formula; space group; case; method; remark; result; lab value
Zr₃Sc₂N₄; P3̄m1, No. 164; (101̄4) slab; r2SCAN; -; work function 2.76 eV; -
Sr2Sn3O8; P63mc; -; r2SCAN; -; "electronic permittivity 3.40; ionic permittivity 5.38; refractive index 1.84; birefringence 0.164; reflectance below the gap 0.088; electronic polarisability 21.4 Å³ per formula unit"; -
δ-Al₃Ni₂; P3̄m1, No. 164; -; r2SCAN; -; "mean linear thermal expansion at 300 K 9.8 ppm/K; mean linear thermal expansion from 300 to 1000 K 10.8 ppm/K; fully quasi harmonic thermal expansion at 300 K 10.2 ppm/K; mean Gruneisen parameter at 300 K 1.54; thermal pressure at 300 K 4.1 MPa/K; zero point swelling 0.63 % of volume"; -
PtTl₂BrCl₃; Amm2, No. 38; -; r²SCAN+rVV10 shifted to the HSE06 gap; -; "refractive index at 589 nm (along a) 2.01; refractive index at 589 nm (along b) 2.13; refractive index at 589 nm (along c) 2.12"; -
Bi₁₂Pt₄Sr; Im3̄, No. 204; -; r²SCAN+rVV10; -; "unscreened plasma energy of free electrons 3.62 eV; lowest plasmon 12.67 eV; plasmonic quality −ε1/ε2 at 633 nm 0.27; sunlight absorbed by an opaque piece 36 %; daylight through a 10 nm film 20 %; mean interband ε2 from 800 to 2500 nm 44"; -
1T-TiTe2; P-3m1; -; HSE06; -; "lattice constant a 3.772 Å; lattice constant c 7.134 Å"; a = 3.79, c = 6.45 Å (CdI2 type)
Ga₂Rh₃Sc; P3̄m1, No. 164; -; r2SCAN; -; "absorption of a small sphere in water (400 to 700 nm) 14 μm²/μm³; absorption of a small sphere in water (700 to 1350 nm) 5.5 μm²/μm³"; -
HfZnMgO₄; Imma, No. 74; -; r2SCAN; -; distance to the next valence band 0.00 eV; -
NbFeRu2; P4/mmm; -; r2SCAN; -; calculated band gap 0.00 eV; -
Pd4Pt4Bi; I4/mmm; -; r2SCAN; metallic, and in good metals electrons carry most of the heat; "bulk over shear modulus 4.28; longitudinal sound speed 3.96 km/s; transverse sound speed 1.67 km/s; mean sound speed 1.89 km/s; Debye temperature 224 K; minimum lattice thermal conductivity 0.64 W/(m K)"; -
Co₂TiTa; Pmmm, No. 47; P4/mmm site ordering; PBEsol; -; "density of states within about 0.4 eV of the Fermi level 1.398 states/eV per atom; energy relative to the Pmmm order 14.89 meV/atom"; -
Ce2Co3Ge5; Ibam; -; r2SCAN; -; "elastic constant (C11) 198 GPa; elastic constant (C12) 72.7 GPa; elastic constant (C13) 74.3 GPa; elastic constant (C22) 173 GPa; elastic constant (C23) 64.0 GPa; elastic constant (C33) 173 GPa"; -